{"compound": "tetragonal MgMn2F6", "space_group": "P42/mnm", "method": "r²SCAN+U", "antiferromagnetic ordering temperature [K]": 16, "magnetic ordering temperature in the mean-field approximation [K]": 30, "Curie–Weiss θ [K]": -27, "magnon bandwidth W [meV]": 3.5, "spin-wave velocity along the fastest direction [km s⁻¹]": 0.99, "minimum magnon velocity v_min [km s⁻¹]": 0.33}
{"compound": "tetragonal LiNi4O5", "space_group": "I4/m", "system": "wavelength: 633, thickness: 10", "method": "r²SCAN+U", "plasma energy (minimum over polarisation directions) [eV]": 0.33, "median-to-maximum ratio of the plasma frequencies along the three principal axes": 1, "width of the transparency window above the lowest plasmon [eV]": 1.70, "power reflection coefficient at 633 nm [%]": 33, "plasmonic FOM (−Re ε/Im ε) at 633 nm": 0.00, "CIELAB lightness": 45}
{"compound": "Ag2HgSnTe2Se2", "space_group": "C2", "method": "r²SCAN + SOC", "remark": "The undoped crystal's own electrons and holes change the coefficient by 10 μV/K or more up to 10¹⁹ per cm³ at 300 K, up to 10¹⁹ at 600 K and up to 10²⁰ at 900 K, and the second set's often at heavier doping and lower temperature too. Those values, of which some even have their sign reversed, hang on the gap, and on giving electrons and holes the same relaxation time. r2SCAN usually makes a gap too narrow. HSE06 gives these bands a gap of 0.32 eV", "intrinsic electrical conductivity in the most conductive direction divided by the relaxation time at 300 K [×10¹⁸ per Ω m s]": 0.30, "intrinsic electrical conductivity in the most conductive direction divided by the relaxation time at 600 K [×10¹⁸ per Ω m s]": 1.2, "intrinsic electrical conductivity in the most conductive direction divided by the relaxation time at 900 K [×10¹⁸ per Ω m s]": 2.7, "second-highest principal conductivity over scattering time at 300 K without doping [×10¹⁸ per Ω m s]": 0.29, "second-highest principal conductivity over scattering time at 600 K without doping [×10¹⁸ per Ω m s]": 1.2, "second-highest principal conductivity over scattering time at 900 K without doping [×10¹⁸ per Ω m s]": 2.5}
{"compound": "rhombohedral Na3Sn2ClF6", "space_group": "R-3c", "system": "Tb(Na) defect, site 12c at 0 0 0.18", "method": "r²SCAN with HSE06 band edges", "remark": "further charges may be stable", "non-4f unpaired-electron count for net charge +2": 0.00, "non-4f unpaired-electron count for net charge +1": 1, "non-4f unpaired-electron count for net charge 0": 0.00}
{"compound": "orthorhombic LaIBr2", "space_group": "Cmcm", "method": "r²SCAN+rVV10", "energy offset between the first and second valence bands [eV]": 0.23}
{"compound": "Pd2AgAu", "space_group": "Imma", "method": "DFT-r2SCAN", "PDOS(E_F) of palladium 4d orbitals per eV per atom of Pd": 0.69, "PDOS(E_F) of silver 4d orbitals per eV per atom of Ag": 0.037, "PDOS(E_F) of gold 5d orbitals per eV per atom of Au": 0.11}
{"compound": "LiZr3In4", "space_group": "P4/mmm", "method": "DFT-r2SCAN", "interband imaginary permittivity ε″ at 0.5 eV": 20, "interband imaginary permittivity ε″ at 0.75 eV": 26, "interband imaginary permittivity ε″ at 1 eV": 23, "interband imaginary permittivity ε″ at 1.25 eV": 22, "interband imaginary permittivity ε″ at 1.5 eV": 22, "interband imaginary permittivity ε″ at 2 eV": 19}
{"compound": "monoclinic Ga2S3", "space_group": "Cc", "measured": "formation enthalpy -122.8 kcal/mol (298 K)", "method": "DFT-PBE", "E_form [eV per atom]": -0.67}